Computed values

PBEsol on HSE06 bands gives electrons in 2H delafossite YCuO2 a charge-carrier drift mobility μ at a temperature of 300 K of 36 cm² V⁻¹ s⁻¹, a weighted mobility μ_w at 300 K of 85 cm² V⁻¹ s⁻¹, a diffusivity D (T = 300 K) of 0.93 cm²/s, a momentum relaxation time at 300 K of 16 fs, an acoustic phonon contribution to resistivity (to the nearest 5%) of 10 and a transport effective mass at 300 K of 0.79 m_e.